Calculated properties

r2SCAN gives U9C3P2S4 (P-3m1) a unit cell volume of 360.5 Å³ and a number of atoms in the cell of 18.
PBEsol predicts that HfTiB2 (Pmn21) has a unit cell volume (8 atoms) of 92.57 Å³.
r2SCAN gives CsPHF5 (#1) a cell volume V (Z = 1) of 126.7 Å³.
MS1 predicts that LiNbRhGa (#216) has a cell volume of 225.7 Å³, a number of formula units Z of 4 and a volume per atom of 14.10 Å³.
r2SCAN+rVV10 gives Hf2Ge2SbTe (#129) a cell volume V of 250.1 Å³ and a number of formula units Z of 2.
r2SCAN+D4 gives Pt2Bi3Br2 (#166) a volume of the unit cell (hexagonal axes, Z = 3) of 571.8 Å³.
PBE+D3(BJ) predicts that Au4AsF (#215) has a volume of the conventional unit cell (Z = 1) of 145.2 Å³.
PBEsol predicts that InAlTe3 (#148) has a unit cell volume (hexagonal axes) of 868.7 Å³ and a number of formula units Z of 6.
PBEsol predicts that Pb2Cd6Se4Te3S (Fmm2) has a cell volume of 2066 Å³ and a number of atoms in the cell of 64.
r2SCAN predicts that Cu2Al3 (#164) has a unit cell volume (Z = 1) of 72.50 Å³ and a volume per atom of 14.50 Å³.
r2SCAN predicts that Sr2SnF8 (#12) has a unit cell volume of 347.6 Å³ and a number of formula units Z of 2.
r2SCAN gives cubic Sr2CdWO6 a unit cell volume (40 atoms) of 556.8 Å³.